Computed values

r2SCAN + spin-orbit coupling predicts that Co$_{15}$Fe$_2$Y$_2$ [R-3m] has an orbital moments (spins along a, Y) of -0.010 μB.
r2SCAN + spin-orbit coupling gives Ni$_5$Pd$_2$V [Pbam] an orbital moments (spins along b, V) of -0.006 μB and an orbital moments (spins along c, V) of -0.011 μB.
r2SCAN + spin-orbit coupling predicts that Mn2CoZn [P4mm] has an orbital moments (spins along c, Co) of 0.047 μB and an orbital moments (spins along a, Co) of 0.053 μB.
r2SCAN + spin-orbit coupling gives CrOBr [Pmmn] an orbital moments (spins along a, Cr) of -0.014 μB.
r2SCAN + spin-orbit coupling predicts that Cu$_6$FeGeS$_8$ [F-43m] has an orbital moments (spins along a, Cu) of 0.015 μB and an orbital moments (spins along a, Fe) of 0.030 μB.
r2SCAN + spin-orbit coupling predicts that O$_2$PtRb$_2$ [I4/mmm] has an orbital moments (spins along c, Pt) of 0.078 μB and an orbital moments (spins along [1 −1 0], O) of 0.017 μB.
r2SCAN + spin-orbit coupling gives Al$_2$NbV$_2$ [C2/m] an orbital moments (spins along b, V) of -0.009 μB.
r2SCAN + spin-orbit coupling predicts that Al$_2$CoMn [I4/mmm] has an orbital moments (spins along c, Co) of -0.004 μB and an orbital moments (spins along a, Co) of -0.002 μB.